First-principles data

beta-Ga2O3 (space group C2/m), Li on Ga's site next to interstitial Li by HSE06 -> association energy for (Li_Ga-Li_i)⁺¹ from Li_Ga⁰ + Li_i⁺¹ (energy cost of separating the pair) 0.81 eV, association energy for (Li_Ga-Li_i)⁰ from Li_Ga⁻¹ + Li_i⁺¹ (energy cost of separating the pair) 1.17 eV, association energy for (Li_Ga-Li_i)⁻¹ from Li_Ga⁻² + Li_i⁺¹ (energy cost of separating the pair) 1.77 eV
Ge4 Mn4 Sc3 (space group Immm) by r²SCAN -> normalized volume derivative of the magnetic moment, (V/M)(dM/dV) 0.78, bulk modulus under hydrostatic loading 91.2 GPa